Computed values

According to PET-MAD-S 1.6+D3(BJ) (machine-learned potential), Cs2K2OAt2 in I4/mmm, no. 139 has a shear modulus (Hill average) of 5.36 GPa, a Young's modulus (Hill average) of 13.65 GPa, an elastic constant C11 of 16.21 GPa, an elastic constant C12 of 9.65 GPa, an elastic constant C13 of 4.26 GPa and an elastic constant C33 of 21.38 GPa. At the LDA level, tin bismuth selenide (SnBi4Se7) in P-3m1, no. 164 shows a shear modulus (Hill average) of 28.57 GPa, a Young's modulus (Hill average) of 71.74 GPa, an elastic constant C11 of 96.88 GPa, an elastic constant C12 of 27.95 GPa, an elastic constant C13 of 33.96 GPa and an elastic constant C33 of 62.09 GPa. According to PET-OMAD-S (machine-learned potential), tantalum niobium nitride (Ta3Nb4N7) in I4/mmm, no. 139 has a shear modulus (Hill average) of 136.6 GPa, a Young's modulus (Hill average) of 357.1 GPa, an elastic constant C11 of 488.6 GPa, an elastic constant C12 of 334.8 GPa, an elastic constant C13 of 139.4 GPa and an elastic constant C33 of 577.2 GPa. According to SevenNet-0 (machine-learned potential), CuAl2Se3Cl in Cm, no. 8 has a shear modulus (Hill average) of 16.62 GPa, a Young's modulus (Hill average) of 42.52 GPa, a Poisson's ratio (Hill average) of 0.280, a longitudinal speed of sound in a polycrystal of 3.811 km/s, a transverse speed of sound in a polycrystal of 2.108 km/s and an elastic Debye temperature of 240.0 K. According to MACE-MPA-0 (machine-learned potential), InSbSe2 in C2/c, no. 15 has a shear modulus (Hill average) of 15.99 GPa, a Young's modulus (Hill average) of 42.99 GPa, a Poisson's ratio (Hill average) of 0.344, a longitudinal speed of sound in a polycrystal of 3.428 km/s, a transverse speed of sound in a polycrystal of 1.670 km/s and an elastic Debye temperature of 182.7 K. According to EAM (force field), MgZr3Ti2 in P4/mmm has a shear modulus (Hill average) of 33.60 GPa, a Young's modulus (Hill average) of 90.89 GPa, an elastic constant C11 of 165.8 GPa, an elastic constant C12 of 56.50 GPa, an elastic constant C13 of 90.61 GPa and an elastic constant C33 of 119.5 GPa. According to SevenNet-0 (machine-learned potential), the Ti-W-Ir compound TiWIr6 in P-6m2, no. 187 has a shear modulus (Hill average) of 88.25 GPa, a Young's modulus (Hill average) of 242.2 GPa, an elastic constant C11 of 422.9 GPa, an elastic constant C12 of 262.7 GPa, an elastic constant C13 of 245.3 GPa and an elastic constant C33 of 494.1 GPa. At the MACE-MPA-0 (machine-learned potential) level, Mg7S2Te5 in R3m, no. 160 shows a shear modulus (Hill average) of 14.54 GPa, a Young's modulus (Hill average) of 39.24 GPa, an elastic constant C11 of 67.89 GPa, an elastic constant C12 of 34.87 GPa, an elastic constant C13 of 28.01 GPa and an elastic constant C33 of 72.98 GPa. At the MACE-MPA-0 (machine-learned potential) level, LiHfRhGe in F-43m shows a shear modulus (Hill average) of 67.41 GPa, a Young's modulus (Hill average) of 179.8 GPa, an elastic constant C11 of 222.3 GPa, an elastic constant C12 of 159.5 GPa, an elastic constant C44 of 111.7 GPa and a Poisson's ratio (Hill average) of 0.334. At the PET-OMat-S (machine-learned potential) level, the Mg-La-Cu compound Mg2LaCu2 in I4/mmm, no. 139 shows a shear modulus (Hill average) of 16.18 GPa, a Young's modulus (Hill average) of 44.10 GPa, an elastic constant C11 of 63.39 GPa, an elastic constant C12 of 51.37 GPa, an elastic constant C13 of 43.08 GPa and an elastic constant C33 of 82.60 GPa. According to PET-OMat-S (machine-learned potential), potassium indium bromide (K3In2Br5) in I4/mmm, no. 139 has a shear modulus (Hill average) of 7.01 GPa, a Young's modulus (Hill average) of 18.19 GPa, an elastic constant C11 of 23.87 GPa, an elastic constant C12 of 15.08 GPa, an elastic constant C13 of 5.96 GPa and an elastic constant C33 of 33.30 GPa. At the r²SCAN+D3(BJ) level, HfH2Se2 in C2/m, no. 12 shows a shear modulus (Hill average) of 12.79 GPa, a Young's modulus (Hill average) of 30.72 GPa and a Poisson's ratio (Hill average) of 0.201. According to PET-OMat-S (machine-learned potential), Ta4CoNi in Cmme (1 + 1 superlattice) has a shear modulus (Hill average) of 68.00 GPa, a Young's modulus (Hill average) of 184.0 GPa, a Poisson's ratio (Hill average) of 0.353, a longitudinal speed of sound in a polycrystal of 4.471 km/s, a transverse speed of sound in a polycrystal of 2.133 km/s and an elastic Debye temperature of 286.0 K. At the SevenNet-l3i5 (machine-learned potential) level, the Fe-Co-Pd compound FeCo4Pd in P3m1, no. 156 shows a shear modulus (Hill average) of 64.31 GPa, a Young's modulus (Hill average) of 173.6 GPa, an elastic constant C11 of 276.4 GPa, an elastic constant C12 of 167.8 GPa, an elastic constant C13 of 133.2 GPa and an elastic constant C33 of 316.1 GPa. According to GGA-PBEsol, NaTlSe2 in R3m has a shear modulus (Hill average) of 13.77 GPa, a Young's modulus (Hill average) of 36.75 GPa, an elastic constant C11 of 61.28 GPa, an elastic constant C12 of 36.17 GPa, an elastic constant C13 of 18.32 GPa and an elastic constant C33 of 65.58 GPa. At the PET-OMAD-S (machine-learned potential) level, half-Heusler TaPtGa shows a shear modulus (Hill average) of 66.23 GPa, a Young's modulus (Hill average) of 177.2 GPa, an elastic constant C11 of 244.3 GPa, an elastic constant C12 of 151.3 GPa, an elastic constant C44 of 83.91 GPa and a Poisson's ratio (Hill average) of 0.338.